[r²SCAN] AlMnZnS4 (Imma): vibrational entropy (50 K) = 11.9 J/(mol K), vibrational entropy (100 K) = 48.3 J/(mol K), vibrational entropy (200 K) = 125.3 J/(mol K), vibrational entropy (298 K) = 184.1 J/(mol K), vibrational entropy (600 K) = 298.2 J/(mol K), vibrational entropy (1000 K) = 386.4 J/(mol K)
[r²SCAN] Na2RuO3 (C2/c): vibrational entropy (50 K) = 4.2 J/(mol K), vibrational entropy (100 K) = 22.2 J/(mol K), vibrational entropy (200 K) = 69.6 J/(mol K), vibrational entropy (298 K) = 112.2 J/(mol K), vibrational entropy (600 K) = 204.6 J/(mol K), vibrational entropy (1000 K) = 277.8 J/(mol K)
[r²SCAN] CrAs (P63/mmc): energy above hull = 0.0 meV/atom, cohesive energy = 3.58 eV/atom, states at Fermi level = 0.32 per eV per atom, unenhanced Sommerfeld coefficient = 1.48 mJ/(mol K²), density = 6.31 g/cm³ [experiment: CrAs (B31 (MnP type), Pnma): density = 6.81 g/cm³; CrAs (MnP type, Pnma): Sommerfeld coefficient = 9.1 mJ/(mol K²) (polycrystal, specific heat)]
[r2SCAN+U] CuMn3Cr2P6O24 (P1): energy above hull = 99 meV/atom, states at Fermi level = 0.07 per eV per atom, unenhanced Sommerfeld coefficient = 6.1 mJ/(mol K²), density = 3.59 g/cm³
[r²SCAN] ZnLa2 (P4/mmm): energy above hull = 10 meV/atom, cohesive energy = 3.34 eV/atom, states at Fermi level = 0.93 per eV per atom, unenhanced Sommerfeld coefficient = 6.60 mJ/(mol K²), density = 6.24 g/cm³
[r²SCAN] FeTbGe2 (P21/m): energy above hull = 88 meV/atom, states at Fermi level = 0.48 per eV per atom, unenhanced Sommerfeld coefficient = 4.52 mJ/(mol K²), density = 8.18 g/cm³, net moment without 4f moments = 0.00 μB per formula unit
[r2SCAN, harmonic] Ti3Ca2O8 (C2/m): ratio of the lowest phonon gap's upper edge to its lower (1 if there is no gap) by r2SCAN = 1, zero-point energy by r2SCAN = 69.1 meV per atom, vibrational entropy at 298 K by r2SCAN = 230 J/(mol K)
[r2SCAN, quasi-harmonic to first order, at constant pressure, with the electrons' part, if any] CoYC2 (Amm2): heat capacity at constant pressure at 300 K by r2SCAN = 75.2 J/(mol K)